DFT results

## Np2AuSb4 [P-4m2]
r2SCAN+rVV10 results
ΔE_hull: 0.0 meV atom⁻¹
E_coh: 4.20 eV per atom
electronic density of states at the Fermi level N(E_F): 0.59 per eV per atom
bare linear specific-heat coefficient γ_b: 9.73 mJ/(mol K²)
theoretical density: 10.25 g/cc
ΔE_f with SOC: -0.620 eV per atom

## CaPt5Sn2 [Immm]
r2SCAN results
ΔE_hull: 161 meV atom⁻¹
E_coh: 5.18 eV per atom
electronic density of states at the Fermi level N(E_F): 0.35 per eV per atom
bare linear specific-heat coefficient γ_b: 6.64 mJ/(mol K²)
theoretical density: 13.47 g/cc
ΔE_f with SOC: -0.514 eV per atom

## PdPt2Zn3 [P4/mmm]
r2SCAN results
ΔE_hull: 5 meV atom⁻¹
E_coh: 3.94 eV per atom
electronic density of states at the Fermi level N(E_F): 0.20 per eV per atom
bare linear specific-heat coefficient γ_b: 2.82 mJ/(mol K²)
theoretical density: 13.63 g/cc
ΔE_f with SOC: -0.599 eV per atom

## Sc6MnAs2 [P-62m]
r2SCAN results
ΔE_hull: 0.0 meV atom⁻¹
E_coh: 4.46 eV per atom
electronic density of states at the Fermi level N(E_F): 0.42 per eV per atom
bare linear specific-heat coefficient γ_b: 8.82 mJ/(mol K²)
theoretical density: 4.27 g/cc

## SrRuO3 [C222_1]
r2SCAN results
ΔE_hull: 27 meV atom⁻¹
E_coh: 5.35 eV per atom
electronic density of states at the Fermi level N(E_F): 0.32 per eV per atom
bare linear specific-heat coefficient γ_b: 3.80 mJ/(mol K²)
theoretical density: 6.21 g/cc
experimental value: SrRuO3 (Pnma): Sommerfeld coefficient = 33 mJ/(mol K²); SrRuO3 (orthorhombic perovskite, Pnma): density = 6518 kg/m³

## NbCo2Ru [P4/mmm]
r2SCAN results
ΔE_hull: 61 meV atom⁻¹
E_coh: 5.64 eV per atom
electronic density of states at the Fermi level N(E_F): 0.58 per eV per atom
bare linear specific-heat coefficient γ_b: 5.44 mJ/(mol K²)
theoretical density: 9.85 g/cc

## V5Ru6Ir [Immm]
r2SCAN results
ΔE_hull: 60 meV atom⁻¹
E_coh: 5.98 eV per atom
electronic density of states at the Fermi level N(E_F): 0.75 per eV per atom
bare linear specific-heat coefficient γ_b: 21.1 mJ/(mol K²)
theoretical density: 10.79 g/cc
ΔE_f with SOC: -0.291 eV per atom

## CuSe2 [Pnnm]
r2SCAN results
ΔE_hull: 0.0 meV atom⁻¹
E_coh: 3.12 eV per atom
electronic density of states at the Fermi level N(E_F): 0.47 per eV per atom
bare linear specific-heat coefficient γ_b: 3.33 mJ/(mol K²)
theoretical density: 6.27 g/cc